ZrTi3As2 (I4/mmm, No. 139) by r²SCAN → total spin moment 0.00 μB per formula unit
Cs2CdTiO4 (Pca21, No. 29) by r²SCAN+U → total spin moment 0.00 μB per formula unit
Dion–Jacobson CsBa2Ta3O10 by r²SCAN → total spin moment 0.00 μB per formula unit
half-Heusler MgCuSn by GGA-PBEsol → total spin moment 0.00 μB per formula unit
CuNi2(SeO3)2Cl2 (C2/m, No. 12) by r²SCAN+U+rVV10 → total spin moment 0.00 μB per formula unit
CaHfN2 (I41/amd, No. 141) by r²SCAN → total spin moment 0.00 μB per formula unit
Co3Ni5Si4 (P3m1) by GGA-PBEsol (remark: doubtful) → total spin moment 0.15 μB per formula unit
TiNiPb (P-4m2, No. 115) by GGA-PBEsol → total spin moment 0.00 μB per formula unit
MgCuZn3 (P3, No. 143) by r²SCAN → total spin moment 0.00 μB per formula unit
Hf2Co7 (C2/m, No. 12) by r²SCAN+rVV10 (remark: another spin order may be lower) → total spin moment 9.96 μB per formula unit
Rb2MgNiCl6 (P4/mmm, No. 123) by r²SCAN+rVV10 → total spin moment 0.00 μB per formula unit
MnCoCuGe2 (Pmma) by r²SCAN → total spin moment 0.00 μB per formula unit